Computed values

Crystal & Space group & Method & Remark & Result & experimental value \\
\hline
HgZrF6 & Fm-3m & r²SCAN & - & energy above the ground-state hull 68 meV atom⁻¹; energy of cohesion 4.51 eV atom⁻¹; theoretical density 4.23 g/cm3; formation energy with SOC -3.069 eV atom⁻¹ & - \\
Mn2RhI6 & C2/m, monoclinic & r²SCAN+U+rVV10 & - & energy above the ground-state hull 62 meV atom⁻¹; theoretical density 5.52 g/cm3; formation energy with SOC -0.591 eV atom⁻¹ & - \\
Yb2CuGe4O12 & P-1, triclinic & r²SCAN & - & energy above the ground-state hull 46 meV atom⁻¹; energy of cohesion 5.19 eV atom⁻¹; theoretical density 6.04 g/cm3; formation energy with SOC -2.167 eV atom⁻¹ & - \\
Rb5NpS6 & C2/m, monoclinic & r²SCAN+rVV10 & - & energy above the ground-state hull 118 meV atom⁻¹; energy of cohesion 3.59 eV atom⁻¹; theoretical density 3.74 g/cm3; formation energy with SOC -1.321 eV atom⁻¹ & - \\
C4H4O5N & P-1, triclinic & r²SCAN+rVV10 & - & energy above the ground-state hull 157 meV atom⁻¹; energy of cohesion 5.01 eV atom⁻¹; theoretical density 1.90 g/cm3 & - \\
Sr2Sn(OH)8 & P21/c, monoclinic & r²SCAN & - & energy above the ground-state hull 0.0 meV atom⁻¹; energy of cohesion 4.24 eV atom⁻¹; theoretical density 3.83 g/cm3; formation energy with SOC -1.701 eV atom⁻¹ & - \\
CdInICl2 & P21/m, monoclinic & r²SCAN+rVV10 & - & energy above the ground-state hull 68 meV atom⁻¹; energy of cohesion 2.61 eV atom⁻¹; theoretical density 4.70 g/cm3; formation energy with SOC -0.990 eV atom⁻¹ & - \\
TlCa2PuBr8 & P2/m, monoclinic & r²SCAN+rVV10 & - & energy above the ground-state hull 67 meV atom⁻¹; energy of cohesion 3.76 eV atom⁻¹; theoretical density 4.66 g/cm3; formation energy with SOC -1.875 eV atom⁻¹ & - \\
TbFeO3 & Pnma & r²SCAN+U & 4f levels left out & energy above the ground-state hull 0.0 meV atom⁻¹; theoretical density 7.69 g/cm3; net non-4f magnetic moment 0.00 μB per formula unit & density 7.657 g/cm³ (single crystal, X-ray density, X-ray diffraction) \\
La2NbO5 & I4/m, tetragonal & r²SCAN & - & energy above the ground-state hull 96 meV atom⁻¹; energy of cohesion 6.94 eV atom⁻¹; theoretical density 5.99 g/cm3 & - \\
BaCaIn2Cl6 & R3, rhombohedral & r²SCAN+rVV10 & - & energy above the ground-state hull 85 meV atom⁻¹; energy of cohesion 3.83 eV atom⁻¹; theoretical density 3.35 g/cm3 & - \\
Mg2FeTeO6 & P1, triclinic & r²SCAN+U & - & energy above the ground-state hull 61 meV atom⁻¹; theoretical density 5.03 g/cm3; formation energy with SOC -2.072 eV atom⁻¹ & - \\
VO2F & Cc, monoclinic & r²SCAN & - & energy above the ground-state hull 32 meV atom⁻¹; energy of cohesion 5.42 eV atom⁻¹; theoretical density 3.41 g/cm3 & - \\
La3OS3 & Pnma & r²SCAN & - & energy above the ground-state hull 25 meV atom⁻¹; energy of cohesion 6.17 eV atom⁻¹; theoretical density 5.42 g/cm3 & - \\
C10H22Cl4N2Pt & P21/c, monoclinic & r²SCAN+rVV10 & - & energy above the ground-state hull 72 meV atom⁻¹; energy of cohesion 4.15 eV atom⁻¹; theoretical density 2.34 g/cm3; formation energy with SOC -0.315 eV atom⁻¹ & - \\
CH6CaCl3N3 & Pnma, orthorhombic & r²SCAN+rVV10 & - & energy above the ground-state hull 27 meV atom⁻¹; energy of cohesion 3.98 eV atom⁻¹; theoretical density 1.54 g/cm3 & - \\
Na2Pd(OH)6 & P-3, trigonal & r²SCAN+rVV10 & - & energy above the ground-state hull 0.0 meV atom⁻¹; energy of cohesion 3.71 eV atom⁻¹; theoretical density 3.26 g/cm3 & Na2Pd(OH)6 (P-31m): density 3.07 g/cm³ (single crystal, X-ray density) \\
Rb5PaSe5 & C2/m, monoclinic & r²SCAN+rVV10 & - & energy above the ground-state hull 63 meV atom⁻¹; energy of cohesion 3.67 eV atom⁻¹; theoretical density 4.19 g/cm3; formation energy with SOC -1.444 eV atom⁻¹ & - \\
NaLiY2Cl8 & Cmmm & r²SCAN+rVV10 & - & energy above the ground-state hull 30 meV atom⁻¹; energy of cohesion 4.31 eV atom⁻¹; theoretical density 2.62 g/cm3 & - \\
La2ZnSe4 & P21/m & r²SCAN+rVV10 & - & energy above the ground-state hull 85 meV atom⁻¹; energy of cohesion 4.83 eV atom⁻¹; theoretical density 5.95 g/cm3 & La2ZnSe4 (phase not stated): density 5.68 g/cm³ (calculated (crystallographic) density) \\
BaSb2B2O7 & R32, rhombohedral & r²SCAN & - & energy above the ground-state hull 8 meV atom⁻¹; energy of cohesion 5.56 eV atom⁻¹; theoretical density 5.16 g/cm3; formation energy with SOC -2.268 eV atom⁻¹ & - \\
In7Se10 & R32 & r²SCAN+rVV10 & - & energy above the ground-state hull 10 meV atom⁻¹; energy of cohesion 3.34 eV atom⁻¹; theoretical density 5.28 g/cm3 & - \\
Cs7Ca4(N3)15 & P-1 & r²SCAN & - & energy above the ground-state hull 39 meV atom⁻¹; energy of cohesion 4.28 eV atom⁻¹; theoretical density 2.84 g/cm3 & - \\
CsCrSnS4 & Pm, monoclinic & r²SCAN+rVV10 & - & energy above the ground-state hull 0.0 meV atom⁻¹; energy of cohesion 3.92 eV atom⁻¹; theoretical density 3.84 g/cm3; formation energy with SOC -1.015 eV atom⁻¹ & - \\